| compound | symmetry | system | functional | remark | result |
|---|---|---|---|---|---|
| CaSb₂S₄ | Pnma | (102) face | r2SCAN+rVV10 | - | surface ionization potential (IP) 4.82 eV |
| CaV3O8 | C2/m | (001) surface, ending in half a plane of Ca over O, from the bulk band edges | r2SCAN+U | - | surface ionization potential (IP) 5.16 eV |
| CsBC2F8 | P21/m | (010) surface, 11.3 Å film | AM05 | - | surface ionization potential (IP) 6.88 eV |
| SnGe3O8 | Immm | (011) surface, ending in 2 O over 2 Ge, from the bulk band edges | HSE06 | - | surface ionization potential (IP) 9.40 eV |
| TiMo₂S₅Se | Cm | 2D sheet, 2 layers | HISS | doubtful: this k-mesh is coarse for a metal | surface ionization potential (IP) 6.60 eV |
| HfGeO₄ | I4₁/amd | (100) face | r²SCAN | - | surface ionization potential (IP) 7.55 eV |
| Pb2Ti4O9F2 | C2/m | (10-1) surface, ending in Pb over O, from the bulk band edges | HSE06 | - | surface ionization potential (IP) 6.51 eV |
| Si2BAs | I-42d | (112) surface, ending in BAs over Si, from the bulk band edges | r²SCAN | - | surface ionization potential (IP) 5.13 eV |
| MgCl2·H2O | Pnma | (102) surface, ending in half a plane of Cl over Cl, from the bulk band edges | HSE06 | - | surface ionization potential (IP) 8.93 eV |
| Co₂V₂O₅(SeO₃)₂ | P2₁/m | (001) face, top layer 2 O, then Se, from the bulk band edges | HSE06 | - | surface ionization potential (IP) 6.55 eV |
| K₃LiP₂O₇ | C222₁ | (010) face, top layer Li, then half a plane of K and 2 O, from the bulk band edges | HSE06 | - | surface ionization potential (IP) 5.81 eV |
| Ge₃N₄ | - | (0001)-oriented slab, about 8 Å thick, with Sb for the outermost N | MS2 | - | ionization potential (IP) 5.28 eV |
| ordered Mg₀.₂₅Zn₀.₇₅O | Cm | (10-1) face, top layer Zn₂O₂, then MgZnO₂, from the bulk band edges | HSE06 | - | surface ionization potential (IP) 7.17 eV |
| KCl₂ | C2/m | (010) face, 8.7 Å film | PBEsol+D3(BJ) | - | surface ionization potential (IP) 5.96 eV |
| Ba2TeSe | R-3m | (21-34) surface, ending in Ba2TeSe over Ba2TeSe, from the bulk band edges | r2SCAN+rVV10 | - | surface ionization potential (IP) 4.49 eV |
| CsH3P2O6 | P-1 | (010) surface, ending in half a plane of H2O2 over Cs (out of CsH) and O, from the bulk band edges | r²SCAN | - | surface ionization potential (IP) 5.70 eV |
| double perovskite Ca₂AlTaO₆ | - | (10-1) face, top layer half a plane of O, then half a plane of O, O, Ca₂AlTa, O and 2 O, from the bulk band edges | HSE06 | - | surface ionization potential (IP) 7.90 eV |
| MgS₂C₂O₆F₆ | R-3 | 2D sheet, 1 layer | LAK | - | surface ionization potential (IP) 8.54 eV |
| Ba9Ge4O | I4/m | (110) surface, ending in Ba over Ge, from the bulk band edges | HSE06 | - | surface ionization potential (IP) 2.17 eV |
| YScGeO₅ | C2/c | (100) face, top layer O, then O and YScGeO, from the bulk band edges | r²SCAN | - | surface ionization potential (IP) 7.05 eV |
| HfTeO₅ | C2/c | (110) face, top layer O, then O, O and Hf, from the bulk band edges | HSE06 | - | surface ionization potential (IP) 8.64 eV |